1. Pb<sub>5</sub>O<sub>4</sub>Te in P2<sub>1</sub>/m, monoclinic: PBE unit cell volume (20 atoms) 509.8 Å³, volume per atom 25.49 Å³
2. hexagonal close-packed lanthanum: r²SCAN conventional cell volume 75.81 Å³, number of atoms in the cell 2, volume per atom 37.90 Å³
3. Pd<sub>2</sub>Sc<sub>2</sub>Ge<sub>3</sub> in Cmcm, orthorhombic: PBEsol unit-cell volume (Z = 4) 481.8 Å³, volume per atom 17.21 Å³
4. TaInSr<sub>2</sub>O<sub>6</sub> in I4/m, tetragonal: HSE06 unit cell volume (Z = 2) 267.8 Å³, volume per atom 13.39 Å³
5. Al<sub>5</sub>Ga<sub>3</sub>N<sub>7</sub>As in P3m1, trigonal: PET-OMat-S (machine-learned potential) unit cell volume 200.4 Å³, number of formula units Z 1
6. hcp yttrium in P6<sub>3</sub>/mmc, hexagonal: MEAM (force field) unit cell volume (2 atoms) 66.35 Å³
7. W<sub>2</sub>AlCuO<sub>8</sub> in P-3m1, trigonal: PBEsol conventional cell volume (Z = 1) 153.1 Å³
8. Ti<sub>5</sub>C<sub>2</sub>N<sub>3</sub> in R-3m, rhombohedral: LDA unit cell volume (hexagonal axes) 279.0 Å³, number of formula units Z 3, volume per atom 9.301 Å³
9. Hf<sub>2</sub>CN<sub>4</sub> in P-3m1, trigonal: HSE06 unit cell volume (Z = 1) 86.17 Å³
10. indium in R-3m, rhombohedral: BEEF-vdW volume of the conventional unit cell (hexagonal axes) 1319 Å³, number of atoms in the cell 36, volume per atom 36.63 Å³
11. Al<sub>2</sub>FeF<sub>9</sub> in P-3m1, trigonal: PBE volume of the conventional unit cell (12 atoms) 155.6 Å³
12. OsHf<sub>15</sub>O<sub>32</sub> in P1, triclinic: r²SCAN unit cell volume 550.1 Å³, number of atoms in the cell 48, volume per atom 11.46 Å³
13. SnSr<sub>3</sub>GeN<sub>2</sub> in P2<sub>1</sub>/m, monoclinic: PBEsol conventional cell volume (Z = 2) 323.3 Å³
14. V<sub>2</sub>RbCsN<sub>4</sub> in F-43m, cubic: TM cell volume V (32 atoms) 571.3 Å³
15. Rb<sub>2</sub>GeS<sub>3</sub> in C2/m, monoclinic: r²SCAN+rVV10 volume of the unit cell (Z = 4) 719.0 Å³, volume per atom 29.96 Å³
16. AuMgCsS<sub>2</sub> in Cmme, orthorhombic: r²SCAN unit-cell volume 548.3 Å³, number of atoms in the cell 20, volume per atom 27.41 Å³
17. ZnHg<sub>2</sub>Cd<sub>2</sub>Se<sub>5</sub> in Cm, monoclinic: r²SCAN unit-cell volume 556.6 Å³, number of atoms in the cell 20, volume per atom 27.83 Å³
18. Ti3Mo3C4Si2 in P3m1: PET-OMAD-S (machine-learned potential) unit-cell volume (12 atoms) 140.0 Å³, volume per atom 11.67 Å³
19. Rb<sub>2</sub>Cs<sub>2</sub>OAt<sub>2</sub> in I4/mmm, tetragonal: PBE0 cell volume V 643.7 Å³, number of formula units Z 2
20. In<sub>5</sub>CuSr in P4/mmm, tetragonal: r²SCAN unit cell volume 174.2 Å³, number of atoms in the cell 7
21. cubic Rb3Bi in Fm-3m: r²SCAN cell volume V 728.8 Å³, number of atoms in the cell 16
22. α-lead fluoride: PBEsol unit cell volume (12 atoms) 188.7 Å³, volume per atom 15.72 Å³
23. Nb<sub>4</sub>O<sub>5</sub> in P4<sub>2</sub>/nmc, tetragonal: r²SCAN unit cell volume 213.5 Å³, number of atoms in the cell 18
24. Ga<sub>3</sub>IrCe in Fmm2, orthorhombic: PBEsol cell volume (Z = 4) 371.2 Å³
25. GaNa<sub>4</sub>I<sub>5</sub> in C2/m, monoclinic: PET-MAD-S 1.6 (machine-learned potential) unit-cell volume (Z = 2) 672.9 Å³
26. C<sub>12</sub>H<sub>10</sub>N<sub>2</sub>O<sub>4</sub>S in P-1, triclinic: r²SCAN+rVV10 unit cell volume (Z = 2) 567.8 Å³
27. Al<sub>4</sub>NAs<sub>2</sub>Sb in I-4, tetragonal: PBEsol cell volume 321.6 Å³, number of atoms in the cell 16
28. Ti5OsSi12O36 in C2: r²SCANh volume of the conventional unit cell 1248 Å³, number of atoms in the cell 108, volume per atom 11.56 Å³
29. Ni<sub>8</sub>PbTl<sub>7</sub>Na<sub>8</sub>F<sub>48</sub> in P3, trigonal: r²SCAN unit-cell volume 987.8 Å³, number of atoms in the cell 72, volume per atom 13.72 Å³
30. Bi<sub>4</sub>Ga<sub>4</sub>CdO in R3m, rhombohedral: HISS unit-cell volume (hexagonal axes) 848.5 Å³, number of atoms in the cell 30, volume per atom 28.28 Å³
31. Al<sub>2</sub>PN in P-4m2, tetragonal: RPBE cell volume V (Z = 1) 61.29 Å³
32. SnGaInLa in Pmmm, orthorhombic: LDA unit cell volume (4 atoms) 95.73 Å³